Ag2In2Te3Se in C2, monoclinic, p-type transport
functional: r2SCAN + SOC
remark: The undoped crystal's own electrons and holes change the coefficient by 10 μV/K or more up to 10¹⁸ per cm³ at 600 K and up to 10¹⁹ at 900 K, and the second set's often at heavier doping and lower temperature too. Those values, of which some even have their sign reversed, hang on the gap, and on giving electrons and holes the same relaxation time. r2SCAN usually makes a gap too narrow. HSE06 gives these bands a gap of 0.79 eV
Seebeck coefficient at 600 K (doping 1e+18 per cm³): 373 μV/K
Seebeck coefficient at 600 K (doping 1e+19 per cm³): 361 μV/K
Seebeck coefficient at 600 K (doping 1e+20 per cm³): 189 μV/K
Seebeck coefficient at 600 K (doping 1e+21 per cm³): 71 μV/K

ZnRe2O8 in P-3m1, trigonal, p-type transport
functional: r2SCAN + SOC
Seebeck coefficient at 600 K (doping 1e+18 per cm³): 833 μV/K
Seebeck coefficient at 600 K (doping 1e+19 per cm³): 634 μV/K
Seebeck coefficient at 600 K (doping 1e+20 per cm³): 436 μV/K
Seebeck coefficient at 600 K (doping 1e+21 per cm³): 240 μV/K

Ag2S in Cmcm, holes
functional: HSE06 + SOC
Seebeck coefficient at 600 K (doping 1e+18 per cm³): 716 μV/K
Seebeck coefficient at 600 K (doping 1e+19 per cm³): 518 μV/K
Seebeck coefficient at 600 K (doping 1e+20 per cm³): 322 μV/K
Seebeck coefficient at 600 K (doping 1e+21 per cm³): 145 μV/K

Ag2Ti4O9 in C2/m, monoclinic, p-type transport
functional: HSE06 + SOC
Seebeck coefficient at 600 K (doping 1e+18 per cm³): 739 μV/K
Seebeck coefficient at 600 K (doping 1e+19 per cm³): 541 μV/K
Seebeck coefficient at 600 K (doping 1e+20 per cm³): 342 μV/K
Seebeck coefficient at 600 K (doping 1e+21 per cm³): 136 μV/K

rock-salt CaTe in Fm-3m, cubic, p-type transport
functional: r2SCAN + SOC
Seebeck coefficient at 600 K (doping 1e+18 per cm³): 539 μV/K
Seebeck coefficient at 600 K (doping 1e+19 per cm³): 342 μV/K
Seebeck coefficient at 600 K (doping 1e+20 per cm³): 161 μV/K
Seebeck coefficient at 600 K (doping 1e+21 per cm³): 49 μV/K

YAg(CO3)2 in C2/c, monoclinic, p-type transport
functional: HSE06 + SOC
remark: The holes are so heavy that they may hop rather than move in bands, which the calculation assumes
Seebeck coefficient at 600 K (doping 1e+18 per cm³): 836 μV/K
Seebeck coefficient at 600 K (doping 1e+19 per cm³): 637 μV/K
Seebeck coefficient at 600 K (doping 1e+20 per cm³): 438 μV/K
Seebeck coefficient at 600 K (doping 1e+21 per cm³): 238 μV/K

Bi2(SeO3)2(SeO4) in C2/c, holes
functional: HSE06 + SOC
Seebeck coefficient at 600 K (doping 1e+18 per cm³): 749 μV/K
Seebeck coefficient at 600 K (doping 1e+19 per cm³): 551 μV/K
Seebeck coefficient at 600 K (doping 1e+20 per cm³): 353 μV/K
Seebeck coefficient at 600 K (doping 1e+21 per cm³): 160 μV/K

Sc3GaC in Pm-3m, cubic, p-type transport
functional: r2SCAN + SOC
remark: The undoped crystal's own electrons and holes change the coefficient by 10 μV/K or more up to 10²⁰ per cm³ at 300 K, up to 10²⁰ at 600 K and up to 10²¹ at 900 K, and the second set's often at heavier doping and lower temperature too. Those values, of which some even have their sign reversed, hang on the overlap, and on giving electrons and holes the same relaxation time. r2SCAN can close a real gap. HSE06 gives these bands no gap
Seebeck coefficient at 600 K (doping 1e+18 per cm³): -21 μV/K
Seebeck coefficient at 600 K (doping 1e+19 per cm³): -19 μV/K
Seebeck coefficient at 600 K (doping 1e+20 per cm³): 8 μV/K
Seebeck coefficient at 600 K (doping 1e+21 per cm³): 97 μV/K

SnSO4 in Pnma, holes
functional: HSE06 + SOC
Seebeck coefficient at 600 K (doping 1e+18 per cm³): 721 μV/K
Seebeck coefficient at 600 K (doping 1e+19 per cm³): 523 μV/K
Seebeck coefficient at 600 K (doping 1e+20 per cm³): 326 μV/K
Seebeck coefficient at 600 K (doping 1e+21 per cm³): 142 μV/K

Sr2ZnAsP in Cmc21, holes
functional: HSE06 + SOC
Seebeck coefficient at 600 K (doping 1e+18 per cm³): 532 μV/K
Seebeck coefficient at 600 K (doping 1e+19 per cm³): 338 μV/K
Seebeck coefficient at 600 K (doping 1e+20 per cm³): 174 μV/K
Seebeck coefficient at 600 K (doping 1e+21 per cm³): 72 μV/K

Be2Sn2As3P in C2, monoclinic, n-type conduction
functional: HSE06 + SOC
Seebeck coefficient at 600 K (doping 1e+18 per cm³): -550 μV/K
Seebeck coefficient at 600 K (doping 1e+19 per cm³): -354 μV/K
Seebeck coefficient at 600 K (doping 1e+20 per cm³): -177 μV/K
Seebeck coefficient at 600 K (doping 1e+21 per cm³): -95 μV/K

BiGa2O2(AsO4) in C2/c, monoclinic, p-type transport
functional: r2SCAN + SOC
Seebeck coefficient at 600 K (doping 1e+18 per cm³): 775 μV/K
Seebeck coefficient at 600 K (doping 1e+19 per cm³): 576 μV/K
Seebeck coefficient at 600 K (doping 1e+20 per cm³): 378 μV/K
Seebeck coefficient at 600 K (doping 1e+21 per cm³): 184 μV/K

beta-Ga2Se3, n-type conduction
functional: r2SCAN + SOC
Seebeck coefficient at 600 K (doping 1e+18 per cm³): -385 μV/K
Seebeck coefficient at 600 K (doping 1e+19 per cm³): -205 μV/K
Seebeck coefficient at 600 K (doping 1e+20 per cm³): -120 μV/K

ordered Mg0.5Zn0.5Se in P3m1, trigonal, p-type transport
functional: HSE06 + SOC
Seebeck coefficient at 600 K (doping 1e+18 per cm³): 652 μV/K
Seebeck coefficient at 600 K (doping 1e+19 per cm³): 454 μV/K
Seebeck coefficient at 600 K (doping 1e+20 per cm³): 260 μV/K
Seebeck coefficient at 600 K (doping 1e+21 per cm³): 99 μV/K

DyAgTe2 in P-421m, tetragonal, p-type transport
functional: r2SCAN + SOC
remark: The undoped crystal's own electrons and holes change the coefficient by 10 μV/K or more up to 10¹⁸ per cm³ at 900 K, and the second set's often at heavier doping and lower temperature too. Those values hang on the gap, and on giving electrons and holes the same relaxation time. r2SCAN usually makes a gap too narrow. In the DFT code and without spin-orbit coupling, HSE06 gives these bands a gap of 1.42 eV
Seebeck coefficient at 600 K (doping 1e+18 per cm³): 542 μV/K
Seebeck coefficient at 600 K (doping 1e+19 per cm³): 348 μV/K
Seebeck coefficient at 600 K (doping 1e+20 per cm³): 180 μV/K
Seebeck coefficient at 600 K (doping 1e+21 per cm³): 76 μV/K

ordered Sr3Sb0.5P1.5 in P21/m, monoclinic, n-type conduction
functional: r2SCAN + SOC
remark: The undoped crystal's own electrons and holes change the coefficient by 10 μV/K or more up to 10¹⁸ per cm³ at 900 K, and the second set's often at heavier doping and lower temperature too. Those values hang on the gap, and on giving electrons and holes the same relaxation time. r2SCAN usually makes a gap too narrow. HSE06 gives these bands a gap of 1.28 eV
Seebeck coefficient at 600 K (doping 1e+18 per cm³): -651 μV/K
Seebeck coefficient at 600 K (doping 1e+19 per cm³): -455 μV/K
Seebeck coefficient at 600 K (doping 1e+20 per cm³): -272 μV/K
Seebeck coefficient at 600 K (doping 1e+21 per cm³): -105 μV/K